Simulation summary

According to DFT (r2SCAN), orthorhombic HoIrGe₂ (space group Immm) has a permittivity at 633 nm (ε1) of 7.8 and a permittivity at 633 nm (ε2) of 13. At the r²SCAN with HSE06 band edges level, a Zn vacancy (VZn) in orthorhombic Zn₂GaO₂N (space group Cmc2₁) shows a zero phonon line (hole capture at charge -2) of 2.37 eV, a relaxation energy (hole capture at charge -2) of 0.66 eV, a mean phonon energy (hole capture at charge -2) of 51 meV, a lower bound on the Huang Rhys factor (hole capture at charge -2) of 12.9, a classical barrier to nonradiative capture (hole capture at charge -2) of 1.10 eV and an emission peak if radiative (hole capture at charge -2) of 1.71 eV.